Calculated properties

| Crystal | Symmetry | Functional | Remark | Mixing enthalpy with respect to P3m1 CdHgTe2 and P3m1 ZnHgTe2 [meV per atom] |
|---|---|---|---|---|
| ordered Zn0.125Cd0.375Hg0.5Te | Cm | HSE06 hybrid DFT | doubtful: it includes the strain energy of another functional's geometry | 1.062 |